Ni2Pt (space group Cmcm) / DFT-r2SCAN / ε″ (interband, 0.5 eV): 112 / ε″ (interband, 0.75 eV): 51 / ε″ (interband, 1 eV): 42 / ε″ (interband, 1.25 eV): 40 / ε″ (interband, 1.5 eV): 35 / ε″ (interband, 2 eV): 23
cubic MgCu2In (space group No. 225) / DFT-r2SCAN / ε″ (interband, 3 eV): 11 / ε″ (interband, 5 eV): 4.2
cubic PtCu2Au (space group No. 225) / DFT-r2SCAN / ε″ (interband, 3 eV): 8.9 / ε″ (interband, 5 eV): 5.4
orthorhombic LaIrAl (space group No. 62) / DFT-r2SCAN / ε″ (interband, 0.5 eV): 50 / ε″ (interband, 0.75 eV): 24 / ε″ (interband, 1 eV): 19 / ε″ (interband, 1.25 eV): 21 / ε″ (interband, 1.5 eV): 22 / ε″ (interband, 2 eV): 19
tetragonal SrCa2Mg (space group No. 123) / DFT-r2SCAN / ε″ (interband, 0.5 eV): 39 / ε″ (interband, 0.75 eV): 20 / ε″ (interband, 1 eV): 13 / ε″ (interband, 1.25 eV): 12 / ε″ (interband, 1.5 eV): 11 / ε″ (interband, 2 eV): 4.8
rhombohedral Zr6CBi (space group No. 148) / DFT-r2SCAN / ε″ (interband, 0.5 eV): 57 / ε″ (interband, 0.75 eV): 46 / ε″ (interband, 1 eV): 36 / ε″ (interband, 1.25 eV): 26 / ε″ (interband, 1.5 eV): 27 / ε″ (interband, 2 eV): 21
tetragonal Sr2RhZn3Ga4 (space group No. 115) / DFT-r2SCAN / ε″ (interband, 0.5 eV): 58 / ε″ (interband, 0.75 eV): 58 / ε″ (interband, 1 eV): 29 / ε″ (interband, 1.25 eV): 28 / ε″ (interband, 1.5 eV): 33 / ε″ (interband, 2 eV): 13
Ca3Pt3Si (space group C2/m) / DFT-r2SCAN / ε″ (interband, 0.5 eV): 54 / ε″ (interband, 0.75 eV): 43 / ε″ (interband, 1 eV): 32 / ε″ (interband, 1.25 eV): 21 / ε″ (interband, 1.5 eV): 19 / ε″ (interband, 2 eV): 13